Computed values

r2SCAN and r2SCAN+rVV10 gives YInSeS (space group P-6m2) an electronic dielectric constant of 8.17, a vibrational part of the static dielectric constant of 25.1, a refractive index n of 2.86, a linear birefringence of 0.172, an electronic zero-frequency reflectivity R(0) of 0.232 and a high-frequency polarizability α_∞ of 17.9 Å³ per formula unit.